First-principles data

Ga5ZnZr6 (Immm)
functional: r2SCAN
abs. cross section per particle volume (small sphere in water, 400–700 nm): 14 μm²/μm³
abs. cross section per particle volume (small sphere in water, 700–1350 nm): 6.1 μm²/μm³